Task: estimate the r²SCAN+rVV10 result for MoO3(100) deposited on La2O2Se(0001).
Answer: work of separation 0.490 J/m², shortest distance across 2.72 Å and interface dipole 1.44 eV

Q: What does r2SCAN give for trigonal Ga5La5SrSiO18 in P3?
A: The net moment is 0.0 μB/atom.

Task: estimate the r²SCAN+U result for tetragonal Cr2MnF8 in I-42m.
Answer: net moment 1.0 μB/atom

Task: estimate the r²SCAN with HSE06 band edges result for Ce substituting for In in rhombohedral GaIn3O6 in R-3 (defect formation energy minimized over growth conditions) (remark: further charges may be stable).
Answer: formation energy with Fermi level at valence band top (charge +1) -2.10 eV and formation energy with Fermi level at valence band top (charge 0) -0.02 eV